{"compound": "monoclinic Ga2S3", "space_group": "Cc", "system": "S on Ga's site, site 4a at 0 0.07 0", "method": "r2SCAN with HSE06 band edges", "remark": "further charges may be stable", "emission linewidth at room temperature for electron capture by the 0 charge state [eV]": 0.43}
{"compound": "monoclinic lutetium niobate", "space_group": "#13", "system": "oxygen vacancy, Wyckoff site 4g, x = 0.26, y = 0.44, z = 0.98", "method": "r2SCAN with HSE06 band edges", "remark": "further charges may be stable", "FWHM at room temperature of the luminescence from hole capture by a centre of charge +1 [eV]": 0.72}
{"compound": "monoclinic ordered Sc0.125Al0.875N", "space_group": "#8", "system": "aluminum-site magnesium, on the 2a site, fractional coordinates 0.51, 0, 0.01", "method": "HSE06 hybrid DFT", "remark": "further charges may be stable", "emission linewidth at room temperature for electron capture by the 0 charge state [eV]": 0.58}
{"compound": "WMoSe4", "space_group": "Cmm2", "system": "Ni on W's site", "method": "r2SCAN+rVV10 with HSE06 band edges", "remark": "further charges may be stable", "emission linewidth at room temperature for electron capture by the 0 charge state [eV]": 0.24}
{"compound": "rhombohedral lithium hexafluoroarsenate", "space_group": "#148", "system": "fluorine-site oxygen", "method": "r2SCAN with HSE06 band edges", "FWHM at room temperature of the luminescence from hole capture by a centre of charge -1 [eV]": 0.92}
{"compound": "cubic ordered Ga0.875Al0.125Sb", "space_group": "#216", "system": "gallium-site vanadium, Wyckoff site 24g, x = 0.0, y = 0.25, z = 0.25", "method": "r2SCAN+rVV10 with HSE06 band edges", "remark": "further charges may be stable", "FWHM at room temperature of the luminescence from hole capture by a centre of charge -1 [eV]": 0.19}
{"compound": "monoclinic Zn2MgSe3", "space_group": "#9", "system": "magnesium vacancy", "method": "r2SCAN with HSE06 band edges", "emission linewidth at room temperature for electron capture by the -1 charge state [eV]": 0.36}
{"compound": "BaPtCl6", "space_group": "C2/c", "system": "O on Cl's site, site 8f at 0.2 0.49 0.5", "method": "r2SCAN+rVV10 with HSE06 band edges", "FWHM at room temperature of the luminescence from hole capture by a centre of charge -1 [eV]": 0.48}
{"compound": "B2AsP", "space_group": "P-4m2", "system": "P on B's site", "method": "r2SCAN with HSE06 band edges", "FWHM at room temperature of the luminescence from hole capture by a centre of charge +1 [eV]": 0.27}
{"compound": "orthorhombic BiMg2O6P", "space_group": "#62", "system": "magnesium vacancy, Wyck. 4c, x/a = 0.41, y/b = 0.25, z/c = 0.8", "method": "r2SCAN with HSE06 band edges", "remark": "further charges may be stable", "emission linewidth at room temperature for electron capture by the -1 charge state [eV]": 0.65}
{"compound": "orthorhombic silver thiogallate", "space_group": "#33", "system": "gallium-on-silver antisite defect", "method": "r2SCAN with HSE06 band edges", "remark": "further charges may be stable", "FWHM at room temperature of the luminescence from hole capture by a centre of charge 0 [eV]": 0.49}
{"compound": "hexagonal AlMgLa3S7", "space_group": "#173", "system": "sulfur vacancy, Wyck. 6c, x/a = 0.1, y/b = 0.58, z/c = 0.27", "method": "r2SCAN with HSE06 band edges", "FWHM at room temperature of the luminescence from hole capture by a centre of charge 0 [eV]": 0.51}
{"compound": "monoclinic silver indium tungstate", "space_group": "#13", "system": "oxygen-site fluorine, Wyckoff site 4g, x = 0.37, y = 0.4, z = 0.45", "method": "r2SCAN with HSE06 band edges", "remark": "further charges may be stable", "FWHM at room temperature of the luminescence from hole capture by a centre of charge 0 [eV]": 0.57}
{"compound": "Na2HfSi2O7", "space_group": "P-1", "system": "Hf on Si's site, site 2i at 0.19 0.56 0.66", "method": "r2SCAN with HSE06 band edges", "emission linewidth at room temperature for electron capture by the +1 charge state [eV]": 0.80}
{"compound": "monoclinic Hf3O3N2", "space_group": "#8", "system": "hafnium-site aluminum, on the 2a site, fractional coordinates 0.73, 0, 0.88", "method": "r2SCAN with HSE06 band edges", "emission linewidth at room temperature for electron capture by the 0 charge state [eV]": 0.64}
{"compound": "cubic barium aluminum niobate", "space_group": "#225", "system": "oxygen vacancy", "method": "r2SCAN with HSE06 band edges", "FWHM at room temperature of the luminescence from hole capture by a centre of charge +1 [eV]": 0.60}